First-principles data

Task: estimate the r2SCAN+rVV10 result for tetragonal CuAlSe2(101) with a tetragonal ZnSnP2(101) overlayer, coincidence cell 2.
Answer: W_sep 1.10 J m-2 and distance between the closest film and substrate atoms 2.18 angstrom

Q: What does r2SCAN+rVV10 give for cubic BaZrO3(110) with a pyrochlore La2Zr2O7(110) overlayer?
A: The W_sep is 1.26 J m-2, the shortest nearest-neighbor distance across the interface is 2.04 angstrom and the interface dipole is -0.47 eV.

Task: estimate the r2SCAN+rVV10 result for monoclinic As2S3(010) with a β-PbF2(110) overlayer.
Answer: W_sep 0.357 J m-2, shortest nearest-neighbor distance across the interface 2.92 angstrom and interface dipole -0.259 eV

Task: estimate the r2SCAN+rVV10 result for rhombohedral InF3(01-12) with a NiAs-type RhTe(10-10) overlayer (remark: this method failed a lab check: work of separation).
Answer: W_sep 0.34 J m-2

Q: What does r2SCAN+rVV10 give for double-layer Zr5P2Se4 (remark: this method failed a lab check: work of separation)?
A: The work of separation W_sep is 0.384 J m-2.

Q: What does r2SCAN+rVV10 give for P-3m1 BaMg2Sb2(0001) on Cmcm InI(111), fit 2?
A: The W_sep is 0.554 J m-2, the shortest nearest-neighbor distance across the interface is 2.81 angstrom and the interface dipole is -0.402 eV.

Q: What does r2SCAN+rVV10 give for tetragonal InPS4(100) with a rock-salt NiO(100) overlayer?
A: The W_sep is 0.330 J m-2, the shortest nearest-neighbor distance across the interface is 2.66 angstrom and the interface dipole is 0.221 eV.

Task: estimate the r2SCAN+rVV10 result for hexagonal Sc2O2S(0001) with a bcc Ta(111) overlayer (remark: this method failed a lab check: work of separation).
Answer: W_sep 1.83 J m-2